Task: estimate the HSE06 result for AlLiSSe (Cc).
Answer: unit cell volume (Z = 4) 344.3 Å³

Task: estimate the TM result for HfRuTi2 (P4/mmm).
Answer: cell volume V 66.96 Å³, number of formula units Z 1 and volume per atom 16.74 Å³

Task: estimate the revPBE result for CdHgTe3Zn (P3m1).
Answer: conventional cell volume (6 atoms) 212.0 Å³

Task: estimate the PBEsol result for C8Ge4Si3Sn (Fmm2).
Answer: cell volume V 749.5 Å³, number of formula units Z 4 and volume per atom 11.71 Å³

Task: estimate the PBEsol result for KSc2AgS4 (P2/m).
Answer: volume of the unit cell 163.7 Å³ and number of formula units Z 1

Task: estimate the LDA result for Ca4F4SeTe (Cmmm).
Answer: conventional cell volume (Z = 2) 346.9 Å³

Task: estimate the r²SCAN result for CsO6RbTa2 (C2/m).
Answer: cell volume 686.4 Å³ and number of formula units Z 4

Q: What does r²SCAN give for CrIn3Pt12 (P4/mmm)?
A: The volume of the conventional unit cell (16 atoms) is 253.4 Å³.

Task: estimate the r²SCAN result for LiBiCl4 (I41/a).
Answer: volume of the unit cell 570.5 Å³ and number of atoms in the cell 24

Task: estimate the rVV10 result for Hf2TaSe6 (R-3).
Answer: cell volume (hexagonal axes) 663.8 Å³, number of atoms in the cell 27 and volume per atom 24.59 Å³

Q: What does SCAN give for GaLi2Pd (F-43m)?
A: The conventional cell volume is 217.2 Å³ and the number of atoms in the cell is 16.

Task: estimate the r2SCAN+D4 result for AsGeI3Te4 (P3m1).
Answer: unit-cell volume (Z = 1) 308.5 Å³

Q: What does PET-OMat-S (machine-learned potential) give for CdErHgY (F-43m)?
A: The volume of the unit cell (16 atoms) is 411.7 Å³.

Q: What does MACE-MPA-0 (machine-learned potential) give for ordered Sn0.25Si0.75 (Fmm2)?
A: The volume of the conventional unit cell (16 atoms) is 403.3 Å³.

Task: estimate the HSE06 result for In3S2Sc2Te4Y (C2).
Answer: unit cell volume (24 atoms) 707.0 Å³

Q: What does r²SCAN give for GePaS4 (I4_1/amd)?
A: The cell volume V is 589.7 Å³, the number of formula units Z is 4 and the volume per atom is 24.57 Å³.

Task: estimate the r²SCAN result for IrLiPdTi (F-43m).
Answer: volume of the conventional unit cell 221.0 Å³ and number of atoms in the cell 16

Q: What does PBE give for ordered Si0.25Ge0.75 (Cc)?
A: The unit cell volume is 334.9 Å³ and the number of atoms in the cell is 16.

Q: What does PBEsol give for BBaO4Sm (P-6m2)?
A: The volume of the unit cell is 102.1 Å³, the number of atoms in the cell is 7 and the volume per atom is 14.58 Å³.

Task: estimate the r2SCAN+rVV10 result for CuTe2Zn (R3m).
Answer: unit cell volume (hexagonal axes) 314.2 Å³, number of formula units Z 3 and volume per atom 26.18 Å³

Task: estimate the r²SCAN result for InSn4Sr (Immm).
Answer: unit cell volume (Z = 2) 353.9 Å³ and volume per atom 29.49 Å³

Task: estimate the PBE+D3(BJ) result for S3Se3Sn2Zr (P3m1).
Answer: unit cell volume 213.7 Å³ and number of formula units Z 1

Q: What does PET-OMat-S (machine-learned potential) give for Ir3Ni4 (C2/m)?
A: The unit cell volume (14 atoms) is 174.1 Å³ and the volume per atom is 12.44 Å³.

Task: estimate the r²SCAN result for yttrium polyphosphate (Cc).
Answer: unit-cell volume (Z = 4) 766.5 Å³